Calculated properties

Formula, Symmetry, Functional, Remark, Result
SrCaMnF6, P312, r2SCAN+U, -, per-atom electron population of the occupied Mn(3d) states 5.1; Mn 3d-band center vs. VBM (occupied states) -1.63 eV; per-atom electron population of the occupied F(2p) states 5.8; F 2p-band center vs. VBM (occupied states) -3.68 eV
Sr2Rh3O8, C2/m, DFT-HSE06, -, calculated minimum direct energy gap 1.66 eV
Co9Ge4B2, I-42m, DFT-r2SCAN, -, elastic stiffness constant C11 341 GPa; elastic stiffness constant C12 144 GPa; elastic stiffness constant C13 143 GPa; elastic stiffness constant C33 321 GPa; elastic stiffness constant C44 90.8 GPa; elastic stiffness constant C66 96.3 GPa
cubic DyNiSb(100)/cubic BaSnO3(100) interface, -, r2SCAN+rVV10 with HSE06 band edges, 4f levels left out, valence band offset (film relative to the substrate) 3.39 eV; conduction band offset (film relative to the substrate) 1.24 eV
ilmenite-type zinc metagermanate, -, rev-vdW-DF2, -, cell volume per atom 10.1 Å3/atom
CaSc4Ir5, P4/mmm, DFT-r2SCAN, -, "real part of the relative permittivity at 633 nm -10; optical dielectric constant (imaginary part, 633 nm) 10"
WSi2N4 monolayer contacted by Sc(10-10), -, r2SCAN+rVV10, -, ideal work of separation (unrelaxed) 0.380 J/m²; interface distance d 2.66 angstrom; WF of the contact 3.66 eV; sheet-induced vacuum level shift -0.745 eV
GeOsS, P212121, DFT-HSE06, -, calculated band gap 1.21 eV